DFT results

Q: What does r²SCAN+U give for triclinic Fe8O9 (space group No. 2)?
A: The volume of the unit cell (Z = 2) is 358.4 Å³ and the volume per atom is 10.54 Å³.

Task: estimate the r²SCAN+rVV10 result for trigonal BBrO3Pb2 (space group No. 150).
Answer: unit-cell volume (7 atoms) 142.2 Å³

Q: What does DFT-PBEsol give for monoclinic C3Ti2V2 (space group No. 12)?
A: The unit-cell volume (14 atoms) is 148.4 Å³.

Q: What does DFT (r2SCAN) give for orthorhombic Cl6Li3Ti (space group No. 51)?
A: The unit cell volume is 404.6 Å³ and the number of formula units Z is 2.

Q: What does DFT (r2SCAN) give for trigonal Ge4Ni4Pt3 (space group No. 156)?
A: The cell volume V is 155.9 Å³, the number of atoms in the cell is 11 and the volume per atom is 14.17 Å³.

Task: estimate the r²SCAN+SOC result for Ba2PbF6 (space group Immm).
Answer: unit cell volume (18 atoms) 340.6 Å³ and volume per atom 18.92 Å³

Task: estimate the EAM (force field) result for orthorhombic NiPd2Pt (space group No. 25).
Answer: cell volume 55.25 Å³ and number of atoms in the cell 4

Q: What does SG4 give for orthorhombic Bi2La3S (space group No. 71)?
A: The cell volume V (12 atoms) is 377.2 Å³.

Q: What does DFT-PBEsol give for cubic ordered Si0.125Ge0.875 (space group No. 215)?
A: The cell volume V (8 atoms) is 179.2 Å³.

Q: What does PET-MAD-S 1.6+D3(BJ) (machine-learned potential) give for Li2ZrF6 (space group P-31m)?
A: The unit cell volume (9 atoms) is 97.14 Å³.

Task: estimate the DFT-PBE result for rhombohedral As4CdSY4 (space group No. 160).
Answer: volume of the conventional unit cell (hexagonal axes, Z = 3) 977.2 Å³

Task: estimate the DFT-PBEsol result for trigonal GaN6Sc3Y2 (space group No. 156).
Answer: conventional cell volume 142.8 Å³ and number of formula units Z 1

Task: estimate the DFT (r2SCAN) result for cubic AlCo4Mn3 (space group No. 229).
Answer: unit cell volume 182.4 Å³, number of atoms in the cell 16 and volume per atom 11.40 Å³

Task: estimate the DFT (r2SCAN) result for orthorhombic O6Os2Ru (space group No. 58).
Answer: unit-cell volume (18 atoms) 191.2 Å³

Q: What does DFT (r2SCAN) give for cubic GeReRhRu (space group No. 216)?
A: The unit cell volume is 229.1 Å³ and the number of atoms in the cell is 16.

Task: estimate the PET-OMAD-S (machine-learned potential) result for orthorhombic Al8MoTa2Ti (space group No. 44).
Answer: unit cell volume (Z = 2) 371.8 Å³ and volume per atom 15.49 Å³